Q: What does r²SCAN give for Gd3NaO14Sb2Ti2 (C2/m)?
A: The mean atoms-in-molecules (AIM) charge on Na is 0.89 e, the mean atoms-in-molecules (AIM) charge on Gd is 2.19 e, the mean atoms-in-molecules (AIM) charge on Ti is 2.40 e, the mean atoms-in-molecules (AIM) charge on Sb is 3.11 e and the mean atoms-in-molecules (AIM) charge on O is -1.32 e.

Task: estimate the HSE06 result for BiI6KMg (P312).
Answer: atomic volume 45.3 A^3/atom